1. In₄BAs₂Sb₃ (space group Cm): PBE+D3(BJ) volume of the unit cell 575.4 Å³, number of atoms in the cell 20
2. Al₅P₄Sb (space group R3m): DFT (PBEsol) cell volume V (hexagonal axes) 659.5 Å³, number of formula units Z 3
3. TaInSe₂ (space group P-6m2): DFT (PBEsol) volume of the unit cell 92.02 Å³, number of atoms in the cell 4
4. Pb₄S₃Te (space group R3m): HSE06 hybrid DFT unit cell volume (hexagonal axes) 822.8 Å³, number of formula units Z 3, volume per atom 34.28 Å³